DFT results

Within r²SCAN+rVV10, C9H21AuBr5P (Cc) is found to have an average volume of gold atoms by Bader partitioning of 22.8 Å^3, an average volume of carbon atoms by Bader partitioning of 9.5 Å^3, an average volume of phosphorus atoms by Bader partitioning of 9.5 Å^3, an average volume of hydrogen atoms by Bader partitioning of 6.5 Å^3 and an average volume of bromine atoms by Bader partitioning of 35.1 Å^3.
Within r²SCAN+rVV10, C7H7IO3 (P21/c) is found to have an average volume of carbon atoms by Bader partitioning of 7.2 Å^3, an average volume of hydrogen atoms by Bader partitioning of 6.2 Å^3, an average volume of oxygen atoms by Bader partitioning of 15.6 Å^3 and an average volume of iodine atoms by Bader partitioning of 43.3 Å^3.
Within r²SCAN+rVV10, NpOCl (R-3m) is found to have an average volume of neptunium atoms by Bader partitioning of 19.3 Å^3, an average volume of oxygen atoms by Bader partitioning of 13.4 Å^3 and an average volume of chlorine atoms by Bader partitioning of 30.3 Å^3.
Within r2SCAN, Rh4GeAs3 (Pm) is found to have an average volume of rhodium atoms by Bader partitioning of 15.6 Å^3, an average volume of germanium atoms by Bader partitioning of 14.0 Å^3 and an average volume of arsenic atoms by Bader partitioning of 15.7 Å^3.
NaMgHgF5 (C2/c) was studied in r2SCAN, where its average volume of sodium atoms by Bader partitioning equals 9.2 Å^3, its average volume of magnesium atoms by Bader partitioning equals 4.4 Å^3, its average volume of mercury atoms by Bader partitioning equals 20.4 Å^3 and its average volume of fluorine atoms by Bader partitioning equals 16.3 Å^3.
Within r2SCAN, CsPO2S (P21/c) is found to have an average volume of cesium atoms by Bader partitioning of 38.8 Å^3, an average volume of phosphorus atoms by Bader partitioning of 4.7 Å^3, an average volume of oxygen atoms by Bader partitioning of 17.8 Å^3 and an average volume of sulfur atoms by Bader partitioning of 38.2 Å^3.
Rb2LiSrCl5 (Cmc21) was studied in r²SCAN+rVV10, where its average volume of rubidium atoms by Bader partitioning equals 27.4 Å^3, its average volume of lithium atoms by Bader partitioning equals 3.8 Å^3, its average volume of strontium atoms by Bader partitioning equals 18.8 Å^3 and its average volume of chlorine atoms by Bader partitioning equals 36.8 Å^3.
Within r2SCAN, La2Zn5Al3 (P-4m2) is found to have an average volume of lanthanum atoms by Bader partitioning of 23.3 Å^3, an average volume of zinc atoms by Bader partitioning of 19.4 Å^3 and an average volume of aluminum atoms by Bader partitioning of 18.4 Å^3.